r2SCAN run on KCaSiB7 (Pmc21) finished: magnetic moment per formula unit = 0.00 μB
r²SCAN+rVV10 run on AlC3N5 (P21/c) finished: magnetic moment per formula unit = 0.00 μB
r²SCANh run on KNaLu2O4 (R-3m) finished: magnetic moment per formula unit = 0.00 μB
r²SCAN+rVV10 run on calcium arsenide (P-4m2) finished: magnetic moment per formula unit = 0.00 μB